Computed values

We ran PBEsol+DMFT on Co3Ga2Ge (Cmmm) and found that its largest lasting magnetic moment of any d shell in the paramagnetic regime is 0.320 μB and its largest instantaneous d-shell moment m_inst is 1.374 μB. We ran r²SCAN+rVV10 on the (11-1) DyK3As2S8 surface (C2/c) (top layer half a layer of K, then K and S, from the bulk band edges) (remark: 4f levels left out) and found that its surface ionisation energy is 4.5 eV. When the Ti-Rh-Pt compound TiRh4Pt4 (Cm) is calculated with r²SCAN, the C_abs/V of a small sphere in water (400–700 nm) is 8.4 μm²/μm³ and the C_abs/V of a small sphere in water (700–1350 nm) is 2.3 μm²/μm³. We ran r²SCAN with spin–orbit coupling on CdCu2SiSe4 (I-42m) (remark: The undoped crystal's own electrons and holes change the coefficient by 10 μV/K or more up to 10¹⁹ per cm³ at 900 K, and the second set's often at heavier doping and lower temperature too. Those values hang on the gap, and on giving electrons and holes the same relaxation time. r2SCAN usually makes a gap too narrow. HSE06 gives these bands a gap of 1.45 eV) and found that its intrinsic Seebeck coefficient at 600 K with DOS scattering is -570 μV K⁻¹ and its intrinsic Seebeck coefficient at 900 K with DOS scattering is -359 μV K⁻¹. We ran MACE-MPA-0 (machine-learned potential) on the Pt-Cu-Al compound PtCu2Al (P4/mmm) and found that its formation energy is -0.5 eV atom⁻¹. We ran r²SCAN+U on AgMo3O10 (P2/c) and found that its modulus of rigidity is 28 GPa and its modulus of elasticity in tension is 71 GPa. We ran r²SCAN+rVV10 on (SiO2)0.887(SrO)0.082(Al2O3)0.031 glass (remark: a learned potential made the glass; the cells have voids) and found that its Cahill-Pohl minimum thermal conductivity at 300 K is 1.0 W/m·K, its high-temperature limit of the Cahill-Pohl minimum thermal conductivity is 1.1 W/m·K, its longitudinal sound velocity is 5.53 km s⁻¹ and its shear sound velocity is 3.29 km s⁻¹. When Aurivillius-phase Ti4Bi4CaO15 (Cmc2_1) is calculated with HSE06, the static k value is 68. In the lab, it shows a static permittivity of 143 (at 1 kHz). When C14H10N2NiO4S4 (P-1) is calculated with r²SCAN+rVV10, the hole band mass in a direction inclined at 7° to [100] is 7.9 m_e and the hole effective mass at 8 degrees from the direction perpendicular to the ab plane is 38 m_e. When Ru4SrAs12 skutterudite is calculated with r²SCAN, the ηQ(As) is 0.56, the As quadrupolar coupling constant CQ (absolute value) is 99.7 MHz and the highest NQR transition frequency for As is 52.4 MHz. We ran PBEsol on the Ta-Mn-In compound Ta2MnIn (P4/mmm) (using the Hf2MnIn cell parameters) and found that its average DOS within approximately ±0.2 eV of the Fermi level is 1.119 states/eV per atom, its ⟨vF⟩ is 2.655 10⁵ m/s, its C11 is 170.9 GPa, its C12 is 23.12 GPa, its C13 is 120.0 GPa and its C33 is 99.68 GPa. When thallium scandium uranium telluride (Tl3Sc2UTe6) (C2/m) is calculated with r²SCAN+rVV10, the Sc–Te nearest-neighbor distance is 2.95 Å, the U–Te nearest-neighbor distance is 3.12 Å and the Tl–Te nearest-neighbor distance is 3.35 Å. When antiferrodistortive TiSrO3 is calculated with r²SCAN, the hole polaron coupling constant α is 3.2 and the Fröhlich coupling constant αe is 2.1. We ran r²SCANh on HfZn8Ge7Te8O48 (P312) and found that its magnetization M is 0.0 Bohr magnetons per atom. When TiBrCl (Pmn21) is calculated with HSE06, the magnitude of the largest Ti magnetic moment within atomic spheres is 1.54 μB. We ran r²SCAN on titanium phosphide (Ti4P3) (I-43d) and found that its R(450 nm) is 41 %, its R(550 nm) is 49 %, its R(633 nm) is 57 % and its R(650 nm) is 58 %. When the Se_S defect in rubidium sulfide (Rb2S2) (P-62m) (4h site at (1/3, 2/3, 0.18), under growth conditions most favorable to the defect) is calculated with r²SCAN+rVV10 with HSE06 band edges (remark: further charges may be stable), the formation energy ΔEf with the Fermi level at the center of the bandgap is 0.12 eV. We ran r²SCAN on Mg2RhZn (Pm) and found that its reflection dip wavelength λ_dip is 450 nm and its reflectance at the dip minimum is 46 %. We ran r²SCAN+rVV10 on P42/mmc PtS(100) on P-3m1 MgI2(0001) and found that its work of separation is 0.469 J m⁻², its closest atomic contact across the interface is 2.74 Å and its interfacial dipole shift is 1.35 eV. When the Zr-Ta-Ru compound ZrTa2Ru3 (P4/mmm) is calculated with r²SCAN, the maximum ρλ over the transport axes is 23.2 ×10⁻¹⁶ Ω m². When Cd4S2SeTe (P3m1) (-3% uniaxial strain along [0001]) is calculated with PBE0, the computed band gap Eg is 1.5 eV. When silver thallium gallium sulfide (Ag3TlGa2S6) (I-4) is calculated with HSEsol, the me* is 0.17 m_e. We ran HSE06 on potassium calcium mercury bromide (K2CaHgBr6) (R3) and found that its computed lowest direct bandgap is 3.45 eV, its computed band gap with SOC is 3.19 eV and its computed spin-orbit-corrected direct band-gap energy is 3.39 eV. We ran evGW0@r²SCAN on silver gold chloride (AgAuCl4) (C2/m) and found that its computed min. direct gap is 3.361 eV.